DFT-r2SCAN predicts that Ag2CdSiTe2Se2 (C2) has a formation energy of -0.3 eV/atom.
DFT-PBEsol predicts that SnPbGe2 (P3m1) has a formation energy of 0.2 eV/atom.